Computed values

Formula, Symmetry, Method, Result
Cu5Cr2O10, "P-1, no. 2", r2SCAN+U, energy above hull 67 meV/atom; states at Fermi level 0.14 per eV per atom; unenhanced Sommerfeld coefficient 5.4 mJ/(mol K²); density 4.76 g/cm³
Ba6RhS2I3, "C2/m, no. 12", r2SCAN+rVV10, energy above hull 12 meV/atom; cohesive energy 4.16 eV/atom; states at Fermi level 0.43 per eV per atom; unenhanced Sommerfeld coefficient 12.1 mJ/(mol K²); density 4.99 g/cm³; formation energy with spin-orbit coupling -1.677 eV/atom
Sr2Rh4Bi3Sb, "P-4m2, no. 115", r2SCAN meta-GGA, energy above hull 34 meV/atom; cohesive energy 4.01 eV/atom; states at Fermi level 0.53 per eV per atom; unenhanced Sommerfeld coefficient 12.4 mJ/(mol K²); density 9.38 g/cm³; formation energy with spin-orbit coupling -0.496 eV/atom
NaYbSe2, P63/mmc, r2SCAN+rVV10, energy above hull 32 meV/atom; cohesive energy 3.95 eV/atom; states at Fermi level 0.67 per eV per atom; unenhanced Sommerfeld coefficient 6.28 mJ/(mol K²); density 5.89 g/cm³; formation energy with spin-orbit coupling -1.770 eV/atom